DFT results

compound & space group & method & result \\
\hline
MgRuSi & P4/nmm, #129 & r2SCAN & nearest neighbours (Ru–Si) 2.39 Å; nearest neighbours (Mg–Si) 2.77 Å \\
C6H10N4O & P-1, #2 & r2SCAN+rVV10 & nearest neighbours (H–N) 1.01 Å; nearest neighbours (C–H) 1.09 Å; nearest neighbours (C–N) 1.16 Å; nearest neighbours (C–O) 1.27 Å; nearest neighbours (C–C) 1.40 Å \\
LaFe2P2 & I4/mmm & r2SCAN & nearest neighbours (Fe–P) 2.28 Å; nearest neighbours (La–P) 3.16 Å \\
HfPd4Sb4Ti2 & I-42m, #121 & r2SCAN & nearest neighbours (Pd–Sb) 2.64 Å; nearest neighbours (Ti–Pd) 2.64 Å; nearest neighbours (Hf–Pd) 2.67 Å \\